First-principles data

Zr3Ge (I-4) by r2SCAN => states at the Fermi level per eV per atom of its element (Zr 4d) 1.17, states at the Fermi level per eV per atom of its element (Ge 4s) 0.032, states at the Fermi level per eV per atom of its element (Ge 4p) 0.22
Th(CO3)2 (C2/c) by r2SCAN => energy above hull 0.0 meV/atom, cohesive energy 6.63 eV/atom, density 5.49 g/cm³, formation energy with spin-orbit coupling -2.381 eV/atom
amorphous Si40Zr32Y28 oxynitride with 49% N by r2SCAN with HSE06's shift (remark: a learned potential made the glass) => computed Tauc gap 3.76 eV, refractive index at 633 nm 2.179
TaFe4Sn (F-43m) by r2SCAN => shear modulus 87.1 GPa, Young's modulus 224 GPa, Poisson ratio 0.28, density 10.4 g/cm³, hydrostatic bulk modulus 172 GPa, universal anisotropy index 0.18
Y4Zn3Al (Pmmm), Y-site Ca (CaY) (next to 2 Al and 6 Zn), on 1 of 16 sublattice sites by optB88-vdW => density of states within about 0.4 eV of the Fermi level 0.799 states/eV per atom
InGaAs2 (P3m1), 1 + 1 superlattice by LDA => volume 25 Å³/atom
ordered LaBiO2I0.5Br1.5 (I4mm) by HSE06+D3 => onset of strong absorption (10 per μm) 4.638 eV, reflectance at 589 nm 14.76 %, refractive index at 589 nm 2.248, extinction coefficient at 589 nm 0.000, refractive index at 193 nm 2.620, extinction coefficient at 193 nm 1.480
Ni3(PO4)2 (R-3m), species: O2, start: crystal by r2SCANh (remark: the crystal is unstable) => energy to give off O2 5.74 eV per molecule
Sc5O2 (C2/c) by r2SCAN => elastic constant (C11) 188 GPa, elastic constant (C12) 63.7 GPa, elastic constant (C13) 52.4 GPa, elastic constant (C22) 176 GPa, elastic constant (C23) 67.7 GPa, elastic constant (C33) 188 GPa
Zr3Ni4Ge2Si2 (Immm), under biaxial strain of +1% in the (010) plane by HSE06 => density of states within about 0.4 eV of the Fermi level 0.277 states/eV per atom, energy relative to the unstrained cell 3.161 meV/atom, mean in-plane stress, positive in tension 3.324 GPa
Ba4AgAu (P4/mmm) by r2SCAN => field gradient's asymmetry (Ba) 0.47, field gradient's asymmetry (Ag) 0.00
Li2AlF6 (P4_2/mnm) by HSE06 => computed band gap 0.3 eV